Simulation summary

* Y5InN6 [P2/m]: r2SCAN+D3(BJ) (remark: doubtful: it includes the strain energy of another functional's geometry) formation energy per atom -1.7 eV atom⁻¹